Calculated properties

HfRu2Zn (space group P4/mmm) by DFT-r2SCAN -> CIE L* 66, CIELAB a* 4, color parameter b* -10, chroma in the CIE L*a*b* colour space 11
Y3PtSi3 (space group C2/m) by DFT-r2SCAN -> CIE L* 71, CIELAB a* 0.00, color parameter b* -1, chroma in the CIE L*a*b* colour space 1
ScMgBi2 (space group R3m) by r²SCAN+rVV10 -> CIE L* 74, CIELAB a* 1, color parameter b* 2, chroma in the CIE L*a*b* colour space 2
SrZn5 (space group Pnma) by DFT-r2SCAN -> CIE L* 83, CIELAB a* -1, color parameter b* -1, chroma in the CIE L*a*b* colour space 1
Y4MgPdZn2 (space group R-3m) by DFT-r2SCAN -> CIE L* 75, CIELAB a* 1, color parameter b* -1, chroma in the CIE L*a*b* colour space 1
LaNiCuIn2 (space group P4/nmm) by DFT-r2SCAN -> CIE L* 78, CIELAB a* -4, color parameter b* 5, chroma in the CIE L*a*b* colour space 6
CeAuSb (space group P63/mmc) by r²SCAN+rVV10 -> CIE L* 76, CIELAB a* -2, color parameter b* 1, chroma in the CIE L*a*b* colour space 2
LaAuZn (space group Pnma) by DFT-r2SCAN -> CIE L* 82, CIELAB a* 1, color parameter b* 9, chroma in the CIE L*a*b* colour space 9